Calculated properties

| formula | symmetry | theory | cell volume V [Å³] | number of atoms in the cell | volume per atom [Å³] |
|---|---|---|---|---|---|
| Nb₂CSe₂ | P-3c1 | r²SCAN+rVV10 | 1251 | 70 | 17.87 |